First-principles data

B4Cr3 [Immm, orthorhombic] | revPBE | magnetic moment per formula unit: 0.00 μB
N2OSr2 [I4_1/amd, tetragonal] | hybrid DFT (HSE06) | magnetic moment per formula unit: 0.00 μB
InPbS4Sc [Pnma, orthorhombic] | r2SCAN+rVV10 | magnetic moment per formula unit: 0.00 μB
Cu2S3SeSnZn [P1, triclinic] | DFT (r2SCAN) | magnetic moment per formula unit: 0.00 μB
YNiSi [P-6m2] | DFT (r2SCAN) | magnetic moment per formula unit: 0.00 μB
CaMo2O4 [Fd-3m, cubic] | r2SCAN+U+rVV10 | magnetic moment per formula unit: 0.00 μB
hexagonal GaMnPt | r2SCAN+SOC | magnetic moment per formula unit: 4.06 μB
Ga2MnTi [P4/mmm, tetragonal] | DFT (r2SCAN) | magnetic moment per formula unit: 3.3 μB
Ag2Cs12S5 [I4/mmm, tetragonal] | DFT (r2SCAN) | magnetic moment per formula unit: 0.00 μB
AlFe7 [Fm-3m, cubic] | DFT (r2SCAN) | magnetic moment per formula unit: 18.78 μB
CoMo [R-3m, rhombohedral] | rSCAN (remark: not the ground state) | magnetic moment per formula unit: 1.59 μB
Zn31SnO16Se16 [C2] | r2SCANh | magnetic moment per formula unit: 0.00 μB
BaCu2O4Sr [P4/mmm, tetragonal] | DFT (r2SCAN) | magnetic moment per formula unit: 0.00 μB
Co5Gd [P6/mmm, hexagonal] | DFT-PBEsol | magnetic moment per formula unit: 13.82 μB
NiSiV [Pnma, orthorhombic] | DFT (r2SCAN) | magnetic moment per formula unit: 0.00 μB
Ag2BaCuTe3 [C2/m, monoclinic] | DFT-PBEsol | magnetic moment per formula unit: 0.00 μB